Simulation summary

Sr5MnFe4O10 [Cmmm] | hybrid DFT (HSE06) | calculated band gap in one spin channel 0.76 eV
Y2Au3Zn4Al [P-4m2] | DFT (r2SCAN) | bulk modulus K 101 GPa
Rh4PdBe5 [P4/mmm] | DFT (r2SCAN) | real dielectric function ε_1(633 nm) -7.6 | imaginary part of the dielectric function at 633 nm 9.7
Ba3Ti2VO8 [P-3m1] | r2SCAN+U (remark: has imaginary modes; without LO-TO splitting) | highest phonon wavenumber at q = 0 (without LO–TO splitting) 795 cm-1
zinc-blende SiSn, (111)-plane biaxial strain: +1.5%, cell clamped out of plane | GW (G0W0@r2SCAN) | calculated lowest direct bandgap 1.035 eV
Ca2YNbO6 [P2_1/c] | DFT (r2SCAN) | density 4.55 g/cm3 | E_compound − E_competing phases 10 meV per atom | cohesive energy (E_coh) 6.57 eV per atom
Si–O–N glass (41.4 at.% Si, 10 at.% O and 48.6 at.% N) | r2SCAN+rVV10 (remark: a learned potential made the glass) | density 2.96 g/cm3
LaPS [Pnma] | DFT (r2SCAN) | number of electrons in occupied 5d states per La atom 1.9 | number of electrons in occupied 4f states per La atom 0.2 | occupied La 4f band centre relative to E_F -1.91 eV | number of electrons in occupied 3p states per P atom 3.5 | number of electrons in occupied 3p states per S atom 4.7 | occupied S 3p band centre relative to E_F -2.55 eV
BaCoAl4 [Pmma], (001) surface, no spin | DFT (r2SCAN) | surface energy γ 0.70 J m-2
vacancy-ordered double perovskite Cs2PtCl6 [Fm-3m], (331) surface, ending in 2 Cl over CsCl, from the bulk band edges | hybrid DFT (HSE06) | surface EA 4.64 eV
Fm-3m CaF2(111) on Fd-3m Si(111) | r2SCAN+rVV10 | shortest interfacial contact distance 3.35 Å
BaGe2As2 [P4_2mc] | r2SCAN+rVV10 | Bader volume averaged over Ba sites 27.7 Å³ | Bader volume averaged over Ge sites 21.4 Å³ | Bader volume averaged over As sites 30.9 Å³
Ag2BeGeSe4 [I-4], germanium-site antimony (SbGe) | r2SCAN with HSE06 band edges | ε(1+/0) − E_v 0.93 eV | E_c − ε(1+/0) 0.76 eV | ε(0/1-) − E_v 1.25 eV | E_c − ε(0/1-) 0.44 eV
LuAu4 [I4/m] | PBEsol + spin-orbit coupling | intrinsic resistivity at 300 K 11.0 micro-ohm cm
Mg14ZnCoO16 [P4/mmm], at 600 K | r2SCAN+U | phonon frequency at which cumulative κ_lat reaches 50% of the total 75 cm-1 | phonon frequency at which cumulative κ_lat reaches 90% of the total 365 cm-1
TiS (titanium monosulfide) [P6_3/mmc], strained +1.5% in shear between [11-20] and [1-100] | vdW-DF2 | density of electronic states g(E) within roughly 0.2 eV on either side of the Fermi level 0.862 states/eV per atom | mean Fermi velocity ⟨v_F⟩ 2.351 10⁵ m/s | E_strained − E_unstrained 0.364 meV per atom | shear stress σ_s 0.583 GPa
AgCoPO4 [I-4] | hybrid DFT (HSE06) | calculated minimum vertical gap between the valence and conduction bands 3.81 eV
LaYAgAu [Amm2] | DFT (r2SCAN) | real dielectric function ε_1(633 nm) -8.4 | imaginary part of the dielectric function at 633 nm 11
BeHg3Te2S2 [Cmm2] | SOGGA (remark: doubtful: the cell and its end members may not have kept one structure) | enthalpy of mixing ΔH_mix from the P-43m end members BeHg3Te4 and BeHg3S4 30.32 meV per atom
CeCm3(PO4)4 [Cm] | r2SCAN+U | hull distance 17 meV per atom | density 6.67 g/cm3 | total magnetic moment 6 μB per formula unit
TiMoRh3Co3 [P-4m2] | DFT-PBEsol | min. optical phonon freq. at Γ (imag. as negative) 145.5 cm-1 | phonon-limited in-plane resistivity ρ_ab at 300 K 11.65 micro-ohm cm | phonon-limited resistivity along the c axis at 300 K 17.27 micro-ohm cm | electron-phonon coupling strength λ 0.240 | 300 K electron mean free path 8.825 nm
rock-salt CdS [Fm-3m], Gd substituting for Cd, 1 in 16 | DFT-PBEsol (remark: doubtful) | energy of substitution -3.69 eV
Pd9Sb2Te [P4/mmm] | DFT (r2SCAN) | reflectivity (450 nm) 60 % | reflectivity (550 nm) 62 % | reflectivity (633 nm) 64 % | reflectivity (650 nm) 64 %
TlAlF4 [C2/c] | DFT (r2SCAN) | conduction-band Fröhlich electron–phonon coupling constant 6.78 | hole Fröhlich parameter α_h 12.5 | mean energy of the longitudinal polar phonons 30 meV
BaVO2(SeO3)F [Pbca], (100) slab, terminated by O (out of BaO), with Se, O, 2 O, Ba (out of BaO), F, V, O, O, V, F and BaO beneath | DFT (r2SCAN) | tensile surface stress τ averaged over in-plane directions 0.3 N/m
SnCdSeTe [Pm], on the lattice of SnGeSeTe | DFT-PBEsol | min. optical phonon freq. at Γ (imag. as negative) 30.27 cm-1
L12 TiPt3 [Pm-3m], at 8 GPa | MEAM (force field) | min. optical phonon freq. at Γ (imag. as negative) 134.9 cm-1
PbMnInBr5 [C2/c] | r2SCAN+U+rVV10 | hole effective mass at 11 degrees from the direction perpendicular to the bc plane 5.0 m_0 | hole mass along the b-axis 6.6 m_0 | effective hole mass along a direction tilted 11° from the c axis 16 m_0
K2BaSbH [P4/mmm] | r2SCAN+rVV10 | m_h* (ab plane) 0.25 m_0 | effective mass of holes in the c direction 3.9 m_0
ZrNiSi [Pnma] | HSE06 + spin-orbit coupling | intrinsic σ/τ along c at 300 K 30 ×10¹⁸ per Ω m s | intrinsic σ/τ along c at 600 K 31 ×10¹⁸ per Ω m s | intrinsic σ/τ along c at 900 K 36 ×10¹⁸ per Ω m s
Ca2TiPd3As4 [P-4m2] | DFT (r2SCAN) | electronic DOS at the Fermi energy 0.35 per eV per atom
Sc2Rh3Pd3 [Pmmm] | DFT (r2SCAN) | enthalpy of formation -0.69 eV per atom